Ba4YPt3O12 (#12), (2 0 -1) surface, Y-terminated, with Ba beneath and, on the other side, Ba-terminated, with 3 O beneath
functional: r²SCAN
average surface energy: 1.11 J m-2
mean tensile surface stress averaged over in-plane directions: 0.7 N/m

Pb3SnTe4 (#123)
functional: r²SCAN+rVV10
remark: has imaginary modes
phonon ω_min (imaginary modes negative): -37 1/cm
maximum phonon frequency: 126 1/cm
highest LO phonon frequency at Γ: 123 1/cm

defect chalcopyrite CdAl2Te4, Si_{Al} defect, at (0, 0, 0.5) on the 2b Wyckoff position
functional: r²SCAN+rVV10 with HSE06 band edges
(1+/0) CTL above the VBM: 1.76 eV
(1+/0) CTL below the CBM: 0.81 eV
(0/1-) CTL above the VBM: 1.97 eV
(0/1-) CTL below the CBM: 0.60 eV

Cs2BaPb2Te4 (#12)
functional: HSEsol
calculated direct band gap: 1.326 eV

Cu2In2TeS3 (#5)
functional: Boltzmann equation in r²SCAN
wave-like tunneling fraction of the lattice thermal conductivity at 300 K from the Boltzmann transport equation with r2SCAN: 1.44 %
anisotropy factor κ_lat(max)/κ_lat(min) at T = 300 K from the BTE with the r2SCAN meta-GGA: 1.08
300 K lattice thermal conductivity (LTC) in the lowest-κ direction from r2SCAN Boltzmann transport calculations: 6.25 W/mK
⟨Γ/ω⟩ (phonon BTE, r2SCAN, 300 K): 2.50 %
average κL (r2SCAN, 300 K): 6.52 W/mK

C21H14IN (#2)
functional: r²SCAN+rVV10
ΔHf: 0.1 eV/atom

WSTe (#160), 2D form, layer count 4
functional: r²SCAN+rVV10+SOC
cleavage energy Ecl: 0.4 J m-2

Cs3RbSe2 (#115)
functional: r²SCAN+rVV10
V/N: 47 A^3/atom

SrCaAgBi (#216), p-type conduction
functional: HSE06 with spin–orbit coupling
(S²σ/τ)_max at T = 300 K: 27 ×10¹⁰ W/(m K² s)
(S²σ/τ)_max at T = 600 K: 73 ×10¹⁰ W/(m K² s)
(S²σ/τ)_max at T = 900 K: 100 ×10¹⁰ W/(m K² s)

HfPtSe3Te (#12), 2D form, layer count 2
functional: r²SCAN+D3(BJ)
density of electronic states g(E) within roughly 0.2 eV on either side of the Fermi level: 0.185 states/eV per atom

C28H24CoN18 (P-1)
functional: r²SCAN+rVV10
C24: 0.6 GPa
C25: 1.4 GPa
C26: 5.2 GPa
C34: -3.7 GPa
C35: 2.7 GPa
C36: -3.6 GPa

CuCd2GaSe4 (I-42m)
functional: r²SCAN+rVV10
EFG Vzz (Ga): 1.17 ×10²¹ V/m²
EFG asymmetry (Ga): 0.00
Ga quadrupolar coupling constant CQ (absolute value): 4.83 MHz
highest NQR transition frequency for Ga: 2.41 MHz
EFG Vzz (Se): 14.1 ×10²¹ V/m²
EFG asymmetry (Se): 0.04

CsZn4Fe5S12 (#1), (1 1 -1) surface
functional: r²SCAN
remark: perhaps lowered by a distortion
surface energy: 0.5 J m-2

Li3YSc2S3Te3 (#157)
functional: HSE
lowest q = 0 optical phonon frequency ν_opt (minus sign if imaginary): 66.70 1/cm

Mg2Si2AsP3 (#5), (2 1 0) surface
functional: r²SCAN
surface energy: 0.9 J m-2

bixbyite indium oxide (#206), F_{O}–Mo_{In} center
functional: HSE
magnetic moment (q = +4): 0 μ_B
magnetic moment (q = +3): 1 μ_B
magnetic moment (q = +2): 2 μ_B

amorphous lanthanum-oxygen (40 at.% La and 60 at.% O), Ti_{i} defect
functional: HSE
remark: this method missed its lab check; a learned potential made the glass
spread (1σ) across sites of the vertical defect level above Ev for charge +3 to +4: 0.26 eV
spread (1σ) across sites of the vertical defect level above Ev for charge +1 to +2: 0.24 eV

Ga2B2As3Sb (#8)
functional: r²SCAN
ΔHf: 0.0 eV/atom

Ga2O3 (gallium oxide) (#148), P = 9 GPa
functional: r²SCAN
relative volume change: -4.309 %

CuMg2IrO6 (#1)
functional: r²SCAN
E_hull: 46 meV atom⁻¹
cohesion energy: 4.76 eV/atom
mass per unit volume: 6.47 g/cm^3
formation energy per atom including spin-orbit coupling: -1.618 eV/atom

Hf2ZrRh3 (#123)
functional: r²SCAN
Zr quadrupolar coupling constant CQ (absolute value): 22.0 MHz
highest NQR transition frequency for Zr: 6.60 MHz

tetragonal AgYTe2 (101) on trigonal Ge2Sb2Te5 (0001)
functional: r²SCAN+rVV10
ideal work of separation: 0.30 J m-2
shortest distance across the interface: 3.36 Å
interface dipole Δ: 0.30 eV

Li2NpMo2O10 (#2), 237Np Mössbauer spectrum
functional: r²SCAN
isomeric shift of Np referred to NpAl2: -52 mm/s

MoSiGe (#153), ε_biax = -0.75% in the (0001) plane
functional: PBEsol+DMFT
largest persistent d-electron local moment in the paramagnet: 0.074 μ_B
largest unscreened (instantaneous) d-shell local moment: 1.694 μ_B